DFT results

| Compound | Space group | System | Method | Remark | Result |
|---|---|---|---|---|---|
| Cc Cu2SiS3(010) on Fd-3m Si(100) | - | - | r2SCAN+rVV10 | - | work of interfacial separation 1.22 J m⁻²; shortest nearest-neighbour distance across the interface 2.17 angstrom; interfacial dipole energy 0.444 eV |
| Pt1 S1 | P4_2/mmc | -0.8% equibiaxial strain in (110) | HSE06 | - | lowest optical phonon frequency at Γ (imaginary shown as negative) 112.7 cm^-1 |
| Al2 As1 Cu1 Se2 | I-4m2 | p-type carriers | r2SCAN with spin–orbit coupling | The undoped crystal's own electrons and holes change the coefficient by 10 μV/K or more up to 10¹⁸ per cm³ at 900 K, and the second set's often at heavier doping and lower temperature too. Those values hang on the gap, and on giving electrons and holes the same relaxation time. r2SCAN usually makes a gap too narrow. HSE06 gives these bands a gap of 1.77 eV | S (900 K, doping 1e+18 cm⁻³) 722 μV/K; S (900 K, doping 1e+19 cm⁻³) 565 μV/K; S (900 K, doping 1e+20 cm⁻³) 369 μV/K; S (900 K, doping 1e+21 cm⁻³) 187 μV/K |
| Cd2 Mg2 S1 Te3(010) surface | Cm | thickness t = 4.4 Å | TASK | - | surface ionization energy 6.14 eV |
| Ba1 Cu1 F1 S1 | P4/nmm | p-type carriers | HSE06 with spin–orbit coupling | - | S (300 K, doping 1e+18 cm⁻³) 637 μV/K; S (300 K, doping 1e+19 cm⁻³) 439 μV/K; S (300 K, doping 1e+20 cm⁻³) 240 μV/K; S (300 K, doping 1e+21 cm⁻³) 59 μV/K |
| Ba1 Cu1 Se3 Y1 | Cmcm | Mg-on-Cu substitution | HSE06 | further charges may be stable | (+/0) CTL above the VBM 1.74 eV; (+/0) CTL below the CBM 0.04 eV |
| Hf4 S3 Se7 Sn1 | P3m1 | - | PET-MAD-S 1.6+D3(BJ) (machine-learned potential) | - | lowest optical phonon frequency at Γ (imaginary shown as negative) 10.92 cm^-1 |
| Li1 O4 Si1 V1 | Cmcm | - | r2SCAN+U+rVV10 | - | formation energy from the elements -2.77 eV per atom |
| C4H10F4SnS2 | P2_1/c | - | LDA | - | CBM effective mass 2.63 mₑ |
| O1 S1 U1 | P4/nmm | - | PBEsol | - | magnetization M 0.64 Bohr magnetons per atom |
| tetragonal CoSe | P4/nmm | - | r2SCAN+rVV10 | - | magnetization M 0.00 Bohr magnetons per atom |
| Cs2 Fe1 Ni1 O4 | P-1 | - | derived from the RPA on the spins' coupling (on r2SCAN+U's orbitals) | - | E_FM − E_AFM for the lowest antiparallel configuration (RPA) 369 meV per magnetic atom |